Computed values

Within HSEsol, CsCaBi (P4/nmm) is found to have a calculated band gap of 1.6 eV.
LaTbO3 (P3m1) was studied in a learned potential, quasi-harmonic to first order, on a structure that the potential relaxed and DFT didn't, where its mean linear thermal expansion at 300 K by a learned potential equals 11.1 10⁻⁶/K, its mean linear thermal expansion from 300 to 1000 K by a learned potential equals 12.1 10⁻⁶/K, its mean Grüneisen parameter at 300 K by a learned potential equals 1.80, its thermal pressure coefficient at 300 K by a learned potential equals 4.19 MPa/K, its thermal expansion along a at 300 K by a learned potential equals 8.2 10⁻⁶/K and its thermal expansion along b at 300 K by a learned potential equals 8.2 10⁻⁶/K.
BaSrS2 (P4/mmm) was studied in r2SCANh, where its calculated least direct gap equals 3.26 eV and its density equals 3.94 g/cm³.
Within r2SCAN+rVV10, RbB3O5 (C2/c) is found to have a net magnetic moment of 0.0 μB/atom.
HfTi2NbN4 (P-6m2) was studied in r2SCAN meta-GGA, where its bulk modulus equals 292 GPa.
Rb3In8 (I4/mmm) was studied in r2SCAN+rVV10, from the Fermi surface, where its mean plasma frequency equals 3.87 eV.
AuCd (P63/mmc) (on the lattice of AuSn) was studied in r2SCAN meta-GGA, where its lowest optical phonon at the zone centre (negative if imaginary) equals 72.26 cm⁻¹, its resistivity from phonons at 300 K (in the basal plane) equals 6.270 μΩ cm, its resistivity from phonons at 300 K (along c) equals 6.803 μΩ cm, its electron-phonon coupling constant λ equals 0.287 and its electrons' mean free path at 300 K equals 22.08 nm.
Within r2SCAN meta-GGA, SrCaZr2O6 (P42mc) is found to have a net magnetic moment of 0.0 μB/atom.
Within r2SCAN meta-GGA, TiMo (Pm-3m) is found to have a formation energy of 0.0 eV/atom.
Within MACE-MPA-0 (machine-learned potential), TiRu3Al2 (P-3m1) is found to have a lowest optical phonon at the zone centre (negative if imaginary) of 159.6 cm⁻¹.
ReGa (P63/mmc) was studied in r2SCAN meta-GGA, where its density equals 13.84 g/cm³, its energy above competing phases equals 45 meV/atom, its cohesive energy equals 5.25 eV/atom and its states at Fermi level equals 0.32 per eV per atom.
Within r2SCAN meta-GGA, TiTaRe2 (Fm-3m) is found to have a net magnetic moment of 0.0 μB/atom.